ZnAl2O4 spinel [Fd-3m, no. 227] / DFT-r2SCAN / highest phonon frequency 830 cm-1 / highest longitudinal phonon frequency at gamma 830 cm-1 / mean phonon frequency 453 cm-1 / Debye temperature of the mean phonon frequency 869 K / widest phonon gap 0 cm-1 / zero point energy 84.2 meV/atom
ordered ZrSe0.5S1.5 [C2/m, no. 12] / r2SCAN+rVV10 / highest phonon frequency 340 cm-1 / highest longitudinal phonon frequency at gamma 338 cm-1 / mean phonon frequency 200 cm-1 / Debye temperature of the mean phonon frequency 384 K / widest phonon gap 0 cm-1 / zero point energy 37.2 meV/atom
Li5ReN4 [Pmmn, no. 59] / DFT-r2SCAN / highest phonon frequency 965 cm-1 / mean phonon frequency 433 cm-1 / Debye temperature of the mean phonon frequency 830 K / widest phonon gap 201 cm-1 / zero point energy 80.5 meV/atom / isochoric specific heat at 298 K 0.629 J/(g K)
B2 RhAl [Pm-3m] / DFT-r2SCAN / highest phonon frequency 411 cm-1 / mean phonon frequency 239 cm-1 / Debye temperature of the mean phonon frequency 458 K / widest phonon gap 37 cm-1 / zero point energy 44.4 meV/atom / isochoric specific heat at 298 K 0.341 J/(g K)
L21 Co2TiAl / DFT-r2SCAN / highest phonon frequency 410 cm-1 / mean phonon frequency 253 cm-1 / Debye temperature of the mean phonon frequency 486 K / widest phonon gap 24 cm-1 / zero point energy 47.1 meV/atom / isochoric specific heat at 298 K 0.455 J/(g K)
β-LaSc3(BO3)4 [R32, no. 155] / DFT-r2SCAN / highest phonon frequency 1415 cm-1 / highest longitudinal phonon frequency at gamma 1415 cm-1 / mean phonon frequency 520 cm-1 / Debye temperature of the mean phonon frequency 998 K / widest phonon gap 220 cm-1 / zero point energy 96.8 meV/atom
Fe2TiO4 [C2/c] / r2SCAN+U / highest phonon frequency 691 cm-1 / highest longitudinal phonon frequency at gamma 687 cm-1 / mean phonon frequency 338 cm-1 / Debye temperature of the mean phonon frequency 648 K / widest phonon gap 0 cm-1 / zero point energy 62.8 meV/atom
CsCa(CO3)F [P-62m, no. 189] / DFT-r2SCAN / highest phonon frequency 1532 cm-1 / highest longitudinal phonon frequency at gamma 1532 cm-1 / mean phonon frequency 421 cm-1 / Debye temperature of the mean phonon frequency 808 K / widest phonon gap 308 cm-1 / zero point energy 78.3 meV/atom
Sr3Ga3SbSi2O14 [P321, no. 150] / DFT-r2SCAN / highest phonon frequency 1035 cm-1 / highest longitudinal phonon frequency at gamma 1032 cm-1 / mean phonon frequency 402 cm-1 / Debye temperature of the mean phonon frequency 770 K / widest phonon gap 87 cm-1 / zero point energy 74.7 meV/atom
LaMgB3O7 [Cmme, no. 67] / DFT-r2SCAN / highest phonon frequency 1358 cm-1 / highest longitudinal phonon frequency at gamma 1357 cm-1 / mean phonon frequency 573 cm-1 / Debye temperature of the mean phonon frequency 1100 K / widest phonon gap 0 cm-1 / zero point energy 106.6 meV/atom
SrGaTaO5 [C2/c, no. 15] / DFT-r2SCAN / highest phonon frequency 913 cm-1 / mean phonon frequency 350 cm-1 / Debye temperature of the mean phonon frequency 672 K / widest phonon gap 83 cm-1 / zero point energy 65.1 meV/atom / isochoric specific heat at 298 K 0.367 J/(g K)
Ag2MgSnSe4 [I-42m, no. 121] / r2SCAN+rVV10 / highest phonon frequency 296 cm-1 / highest longitudinal phonon frequency at gamma 296 cm-1 / mean phonon frequency 137 cm-1 / Debye temperature of the mean phonon frequency 262 K / widest phonon gap 32 cm-1 / zero point energy 25.4 meV/atom
Gd(NO3)(OH)2 [P21] / r2SCAN+rVV10 / highest phonon frequency 3738 cm-1 / highest longitudinal phonon frequency at gamma 3738 cm-1 / mean phonon frequency 743 cm-1 / Debye temperature of the mean phonon frequency 1425 K / widest phonon gap 2119 cm-1 / zero point energy 138.2 meV/atom
MnAsO4·H2O [C2/c, no. 15] / r2SCAN+U / highest phonon frequency 3338 cm-1 / highest longitudinal phonon frequency at gamma 3335 cm-1 / mean phonon frequency 698 cm-1 / Debye temperature of the mean phonon frequency 1339 K / widest phonon gap 1628 cm-1 / zero point energy 129.8 meV/atom
CaHf(BO3)2 [R-3, no. 148] / DFT-r2SCAN / highest phonon frequency 1398 cm-1 / highest longitudinal phonon frequency at gamma 1398 cm-1 / mean phonon frequency 517 cm-1 / Debye temperature of the mean phonon frequency 991 K / widest phonon gap 240 cm-1 / zero point energy 96.1 meV/atom
Sb2O5 [Cmmm, no. 65] / DFT-r2SCAN (remark: has imaginary modes; may be too low, without LO-TO splitting) / highest phonon frequency 1001 cm-1